Within r²SCAN+rVV10 with HSE06 band edges, R-3 ZnSnF6(01-12) on R-3m AgScO2(0001) is found to have a VBO (film relative to the substrate) of -5.71 eV and a CBO (film relative to the substrate) of -2.90 eV.
Within r2SCAN, Ba4SrIr (space group #15) is found to have a m(Ir) of 0.03 Bohr magnetons.
Within PBEsol, Zr2Ni4GaSb (space group #164) (uniaxial [1-100] strain of -2%) is found to have an atomic volume of 14.8 Å³/atom.
Within r2SCAN, FrTl2In (space group #11) is found to have a density of states at the Fermi level of 0.49 per eV per atom.
Ca2TiPt7P3 (space group #119) was studied in r2SCAN, where its Vzz at the Ca nucleus equals -0.69 ×10²¹ V/m², its asymmetry parameter η of the Ca EFG tensor equals 0.56, its Ca quadrupolar coupling magnitude equals 0.680 MHz, its maximum calcium nuclear quadrupole resonance (NQR) frequency equals 0.141 MHz, its Vzz at the Ti nucleus equals 0.37 ×10²¹ V/m² and its asymmetry parameter η of the Ti EFG tensor equals 0.00.
Ba2RhOF6 (space group #9) was studied in r2SCAN, where its ΔEf equals -3.13 eV/atom.
Within r²SCAN+rVV10, CuPd(110) in contact with Sr-terminated orthorhombic perovskite-structured SrSnO3(010) is found to have an equilibrium interface separation deq of 2.36 Å.
the Ba3Al4O9 (001) surface (space group #2) (AlO-terminated, with 2 O beneath, from the bulk band edges) was studied in HSE06, where its E_vac − E_VBM equals 6.26 eV.
Y2CuTe4 (space group #227) was studied in r²SCAN+rVV10, where its 11 component of the elastic stiffness tensor in Voigt notation equals 68.7 GPa, its 12 component of the elastic stiffness tensor in Voigt notation equals 42.0 GPa and its 44 component of the elastic stiffness tensor in Voigt notation equals 15.6 GPa.
alpha-cupric pyrophosphate (space group #15) (calculated at 300 K) was studied in r2SCAN, where its 100 × F_cubic/F_harmonic at classical thermal displacements equals 14.
Ca2Pd6BAs (space group #59) was studied in r2SCAN, where its ΔEf equals -0.67 eV/atom.
Within r2SCAN, Ho3Rh9Sn3Si2 (space group P-62m) is found to have an energy of the highest-frequency phonon mode of 55 meV.
CaYbH2Cl2 (space group #99) (calculated at 300 K) was studied in r2SCAN, where its a-axis lattice thermal conductivity of a single 100 nm grain equals 2.8 W m⁻¹ K⁻¹, its lattice thermal conductivity along the b axis within a single 100 nm grain equals 2.8 W m⁻¹ K⁻¹ and its lattice thermal conductivity κL of an individual 100 nm crystallite along the c axis equals 0.86 W m⁻¹ K⁻¹.
Experiment gives TiO2 (P42/mnm) a shear modulus of 113.1 GPa (rutile), a Young's modulus of 282 GPa (rutile, polycrystal, 298 K), a Poisson's ratio of 0.28 (rutile), a C11 of 273 GPa (rutile, single crystal, 293 K), a C12 of 173.3 GPa (rutile, single crystal) and a C13 of 149 GPa (rutile, single crystal, 293 K). Within optB86b-vdW, rutile TiO2 (space group P42/mnm) is found to have an effective isotropic shear modulus μ of 109 GPa, a tensile modulus (isotropic) of 280 GPa, an isotropic transverse contraction ratio of 0.289, a C11 of 268 GPa, a C12 of 193 GPa and a C13 of 156 GPa.
BaLa4Ti4O15 (space group #158) was studied in r2SCAN, where its band-gap shift per unit pressure equals 0.8 meV/GPa, its calculated band-gap deformation potential dE_g/d ln V equals -0.12 eV, its calculated direct-gap volume deformation potential aV equals -0.19 eV and its bulk modulus B equals 149 GPa.
CuSeO4 (copper(II) selenate) (space group #15) was studied in r²SCAN + spin-orbit coupling, where its magnetic polarization J (spin only) equals 0.14 T.